* Cs₂LiAsO₄ in #36, free carriers (electrons): r²SCAN+SOC thermopower at 900 K for a doping level of 1e+18 cm⁻³ -533 uV/K, thermopower at 900 K for a doping level of 1e+19 cm⁻³ -337 uV/K, thermopower at 900 K for a doping level of 1e+20 cm⁻³ -155 uV/K
* ordered CdTe₀.₅Se₀.₅ in #122, free carriers (electrons): r²SCAN+SOC thermopower at 900 K for a doping level of 1e+18 cm⁻³ -343 uV/K, thermopower at 900 K for a doping level of 1e+19 cm⁻³ -166 uV/K
* Zn2Ge2AsP3 in C2, holes: r²SCAN+SOC thermopower at 900 K for a doping level of 1e+18 cm⁻³ 660 uV/K, thermopower at 900 K for a doping level of 1e+19 cm⁻³ 464 uV/K, thermopower at 900 K for a doping level of 1e+20 cm⁻³ 274 uV/K, thermopower at 900 K for a doping level of 1e+21 cm⁻³ 115 uV/K
* SrAg₂SnSe₂S₂ in #5, free carriers (electrons): r²SCAN+SOC (remark: The undoped crystal's own electrons and holes change the coefficient by 10 μV/K or more up to 10¹⁸ per cm³ at 600 K and up to 10¹⁹ at 900 K, and the second set's often at heavier doping and lower temperature too. Those values hang on the gap, and on giving electrons and holes the same relaxation time. r2SCAN usually makes a gap too narrow. HSE06 gives these bands a gap of 0.83 eV) thermopower at 900 K for a doping level of 1e+18 cm⁻³ -66 uV/K, thermopower at 900 K for a doping level of 1e+19 cm⁻³ -243 uV/K, thermopower at 900 K for a doping level of 1e+20 cm⁻³ -139 uV/K, thermopower at 900 K for a doping level of 1e+21 cm⁻³ -77 uV/K
* lithium aluminum molybdate (LiAlMo₂O₈) in #2, free carriers (electrons): r²SCAN+SOC (remark: The electrons are so heavy that they may hop rather than move in bands, which the calculation assumes) thermopower at 900 K for a doping level of 1e+18 cm⁻³ -841 uV/K, thermopower at 900 K for a doping level of 1e+19 cm⁻³ -643 uV/K, thermopower at 900 K for a doping level of 1e+20 cm⁻³ -444 uV/K, thermopower at 900 K for a doping level of 1e+21 cm⁻³ -248 uV/K
* Ge₃Te₂Se in #12, free carriers (electrons): r²SCAN+SOC (remark: The undoped crystal's own electrons and holes change the coefficient by 10 μV/K or more up to 10¹⁸ per cm³ at 300 K, up to 10¹⁹ at 600 K and up to 10²⁰ at 900 K, and the second set's often at heavier doping and lower temperature too. Those values, of which some even have their sign reversed, hang on the gap, and on giving electrons and holes the same relaxation time. r2SCAN usually makes a gap too narrow. HSE06 gives these bands a gap of 0.31 eV) thermopower at 900 K for a doping level of 1e+18 cm⁻³ 49 uV/K, thermopower at 900 K for a doping level of 1e+19 cm⁻³ -1 uV/K, thermopower at 900 K for a doping level of 1e+20 cm⁻³ -239 uV/K, thermopower at 900 K for a doping level of 1e+21 cm⁻³ -154 uV/K
* Ga3PTe3 in Cm, holes: r²SCAN+SOC (remark: The undoped crystal's own electrons and holes change the coefficient by 10 μV/K or more up to 10¹⁹ per cm³ at 300 K, up to 10²⁰ at 600 K and up to 10²⁰ at 900 K, and the second set's often at heavier doping and lower temperature too. Those values, of which some even have their sign reversed, hang on the gap, and on giving electrons and holes the same relaxation time. r2SCAN usually makes a gap too narrow. HSE06 gives these bands a gap of 0.38 eV) thermopower at 900 K for a doping level of 1e+18 cm⁻³ -86 uV/K, thermopower at 900 K for a doping level of 1e+19 cm⁻³ -67 uV/K, thermopower at 900 K for a doping level of 1e+20 cm⁻³ 98 uV/K, thermopower at 900 K for a doping level of 1e+21 cm⁻³ 68 uV/K
* ordered BeSe₀.₅S₀.₅ in #122, holes in the valence band: r²SCAN+SOC thermopower at 900 K for a doping level of 1e+18 cm⁻³ 705 uV/K, thermopower at 900 K for a doping level of 1e+19 cm⁻³ 508 uV/K, thermopower at 900 K for a doping level of 1e+20 cm⁻³ 314 uV/K, thermopower at 900 K for a doping level of 1e+21 cm⁻³ 149 uV/K
* AsSe₂ in #12, holes in the valence band: HSE06+SOC thermopower at 900 K for a doping level of 1e+18 cm⁻³ 667 uV/K, thermopower at 900 K for a doping level of 1e+19 cm⁻³ 514 uV/K, thermopower at 900 K for a doping level of 1e+20 cm⁻³ 317 uV/K, thermopower at 900 K for a doping level of 1e+21 cm⁻³ 135 uV/K
* ZrTi₂Ni₄As₄ in #6, free carriers (electrons): HSE06+SOC thermopower at 900 K for a doping level of 1e+18 cm⁻³ 3 uV/K, thermopower at 900 K for a doping level of 1e+19 cm⁻³ 2 uV/K, thermopower at 900 K for a doping level of 1e+20 cm⁻³ -2 uV/K, thermopower at 900 K for a doping level of 1e+21 cm⁻³ -31 uV/K
* orthorhombic Y2TiO5 in Pnma, electrons: HSE06+SOC thermopower at 900 K for a doping level of 1e+18 cm⁻³ -749 uV/K, thermopower at 900 K for a doping level of 1e+19 cm⁻³ -550 uV/K, thermopower at 900 K for a doping level of 1e+20 cm⁻³ -352 uV/K, thermopower at 900 K for a doping level of 1e+21 cm⁻³ -158 uV/K
* ordered Ga₀.₅Al₀.₅P in #115, holes in the valence band: HSE06+SOC thermopower at 900 K for a doping level of 1e+18 cm⁻³ 707 uV/K, thermopower at 900 K for a doping level of 1e+19 cm⁻³ 509 uV/K, thermopower at 900 K for a doping level of 1e+20 cm⁻³ 313 uV/K, thermopower at 900 K for a doping level of 1e+21 cm⁻³ 135 uV/K